{"formula": "Zn2Sr2O2SeS", "sg": "P3m1, No. 156", "case": "electron transport", "xc": "HSE06 with spin–orbit coupling", "Seebeck coefficient at 300 K (doping 1e+18 per cm³) [μV/K]": -328, "Seebeck coefficient at 300 K (doping 1e+19 per cm³) [μV/K]": -148, "Seebeck coefficient at 300 K (doping 1e+20 per cm³) [μV/K]": -44}
{"formula": "ScHf3Ir2 intermetallic", "sg": "Pmc2_1, No. 26", "xc": "r²SCAN", "wavelength (dip in reflectance) [nm]": 450, "reflectance (dip in reflectance) [%]": 42}
{"formula": "Ba3AgAu intermetallic", "sg": "P-1, No. 2", "xc": "r²SCAN", "field gradient Vzz (Ag) [×10²¹ V/m²]": 4.88, "field gradient's asymmetry (Ag)": 0.12}
{"formula": "P-3m1 La2O2S(0001) on P-3m1 CaMg2N2(10-11), fit 3", "xc": "r2SCAN+rVV10", "work of separation [J/m²]": 0.986, "shortest distance across [Å]": 1.97, "interface dipole [eV]": -0.0265}